At the DFT (r2SCAN) level, W₂InAgO₈ in No. 13 shows a frequency of the most intense IR-active phonon of 582 1/cm, a band strength A of the most intense IR absorption of 1718 km/mol, an infrared intensity sum of 11106 km/mol and a wavenumber of the highest-lying longitudinal polar phonon of 947 1/cm.

At the r2SCAN+rVV10 shifted to the HSE06 gap level, BeBr₂·H₂O in No. 36 shows a long-wavelength refractive index of 1.71, an electronic dielectric constant of 2.93, a n at 589 nm of 1.74, a birefringence in the long-wavelength limit of 0.096, a birefringence (λ = 589 nm) of 0.100 and an Abbe number Vd of 44.

According to r2SCAN+rVV10 with HSE06 band edges, the point defect Nb_Hf in SnHfS₃ in No. 62 (under the most favorable growth conditions for the defect) has a formation energy at the VBM for charge state +1 of 0.13 eV, a formation energy at the VBM for charge state 0 of 0.96 eV, a formation energy at the VBM for charge state -1 of 2.12 eV, a formation energy at the VBM for charge state -2 of 3.65 eV and a formation energy at the VBM for charge state -3 of 5.64 eV.

According to r2SCAN+U, Sr2LaFe3O9 in P-3m1 has a calculated Eg^dir of 0.25 eV.

According to DFT (r2SCAN), Ir₅MnHf₆ in No. 71 has an average Bader volume per Hf atom of 12.6 Å^3, an average Bader volume per Mn atom of 15.5 Å^3 and an average Bader volume per Ir atom of 23.1 Å^3.

At the DFT (r2SCAN) level, Ba2CePtO6 in Fm-3m (at 300 K) shows a 3rd-order/2nd-order force ratio in percent for thermal displacements with classical statistics of 14, a percent 4-phonon contribution to τ⁻¹ of heat-carrying phonons of 17 and a 100 × κC/(κP + κC) of 6.

At the r2SCAN+rVV10 level, Sn₂Cu₅Te₇ in No. 5 shows a NN Cu–Te separation of 2.54 Å and a NN Sn–Te separation of 2.78 Å.

According to DFT (r2SCAN), CrMgO₄ in No. 12 (remark: without LO-TO splitting) has a top zone-centre optical mode of 1029 1/cm.

According to optPBE-vdW, GaCuPdIr in No. 216 has a lowest q = 0 optical phonon frequency ν_opt (minus sign if imaginary) of 134.7 1/cm.

According to r2SCAN+D3(BJ), Bi₄SSeTe₄ in No. 8 has a cell volume per atom of 32.3 Å³ per atom.

At the SevenNet-l3i5 (machine-learned potential) level, Sc2FeCuCo4C2 in I4/mmm (at 4 GPa) shows a cell volume per atom of 11.1 Å³ per atom.

According to DFT (r2SCAN), MnCrV₆ in No. 38 has an elastic stiffness constant C44 of 38.2 GPa, an elastic stiffness constant C55 of 89.8 GPa and an elastic stiffness constant C66 of 50.2 GPa.

According to DFT (r2SCAN), In₈SrLi₄ in No. 139 has a partial DOS of Sr 4d states at EF per eV and Sr atom of 0.43, a partial DOS of In 5s states at EF per eV and In atom of 0.088 and a partial DOS of In 5p states at EF per eV and In atom of 0.33.

According to DFT-PBEsol, Hf2Co6C in Fm-3m (spins ferromagnetic) has a net magnetization of 0.20 Bohr magnetons per atom.

At the DFT (r2SCAN) level, GaNa₃S₃ in No. 14 (remark: without LO-TO splitting) shows a top zone-centre optical mode of 393 1/cm.

At the DFT (r2SCAN) level, a dilute S impurity in TaHf₅C₆ in No. 12 (remark: it replaces C) shows a ΔH_sol at saturation of 1.43 eV and a relaxation volume ΔV_rel of 9.5 Å³ per solute atom.

At the HSE06 + spin-orbit coupling level, holes in BeMgSe₂ in No. 122 shows a thermoelectric power (TEP) at room temperature with doping of 1e+18 per cubic centimetre of 519 μV/K, a thermoelectric power (TEP) at room temperature with doping of 1e+19 per cubic centimetre of 327 μV/K, a thermoelectric power (TEP) at room temperature with doping of 1e+20 per cubic centimetre of 161 μV/K and a thermoelectric power (TEP) at room temperature with doping of 1e+21 per cubic centimetre of 55 μV/K.

According to hybrid DFT (HSE06), CuTaHf in No. 107 has a D(E) averaged from about 0.2 eV below to about 0.2 eV above EF of 0.741 states/eV per atom and an average electron speed at the Fermi level of 4.290 10⁵ m/s.

According to DFT-PBEsol, CuZr₂As₄ in No. 115 has a lowest q = 0 optical phonon frequency ν_opt (minus sign if imaginary) of 83.92 1/cm.

At the r2SCAN+rVV10 level, C₆H₈GdNO₉S in No. 2 shows a K/μ of 2.17, a vl of 3.90 km s⁻¹, a vt of 2.08 km s⁻¹, an average sound velocity of 2.32 km s⁻¹, a Debye characteristic temperature of 315 K and a κL,min of 0.93 W/(m K).

At the SCAN level, TiAgKRbOF₅ in No. 44 shows a calculated smallest direct gap of 3.040 eV.

According to DFT (r2SCAN), AlIr₅Zr₂B₂ in No. 127 has a D_calc of 14.45 g/cm3, an energy relative to competing phases of 53 meV atom⁻¹, a cohesive energy of 7.20 eV/atom and an electronic DOS g(EF) of 0.31 per eV per atom.

According to hybrid DFT (HSE06), BeCoFeV in No. 216 has a calculated Eg^dir of 1.21 eV, a calculated band gap including spin-orbit coupling of 1.16 eV and a calculated spin-orbit-corrected direct band-gap energy of 1.20 eV.

At the vdW-DF3-opt2 level, HfSSe in P-3m1 shows a calculated band gap Eg of 0.64 eV.